Computed values

formula	space group	functional	result
tetragonal perovskite strontium hafnium oxide	-	MACE-MPA-0 (machine-learned potential)	cell volume V 278.9 Å³; number of atoms in the cell 20; volume per atom 13.94 Å³
SnSi4O9	C2	PET-OMAD-S (machine-learned potential)	cell volume V (28 atoms) 311.4 Å³; volume per atom 11.12 Å³